Calculated properties

1. rhombohedral CdInAsS (R3m, rhombohedral): r2SCAN-L E_form -0.55 eV atom⁻¹
2. monoclinic Ag₄CdGe₂S₇ (Cc, monoclinic): rev-vdW-DF2 (remark: doubtful: it includes the strain energy of another functional's geometry) E_form -0.34 eV atom⁻¹
3. trigonal HfW₂Se₄Te₂ (P3m1, trigonal): rVV10 E_form -0.40 eV atom⁻¹
4. Ta3C2P (P63/mmc): r²SCAN E_form -0.74 eV atom⁻¹
5. rhombohedral Cs₃Ac₃PuS₈ (R3̄m, rhombohedral): r2SCAN+rVV10 E_form -2.09 eV atom⁻¹
6. triclinic Cd₂SiGeP₃Sb (P1, triclinic): PBEsol+D3(BJ) (remark: doubtful: it includes the strain energy of another functional's geometry) E_form 0.01 eV atom⁻¹
7. cubic NaSrFeH₆ (F4̄3m, cubic): r²SCAN E_form -0.35 eV atom⁻¹
8. pseudobrookite-type Ga₂TiO₅: r²SCAN E_form -2.51 eV atom⁻¹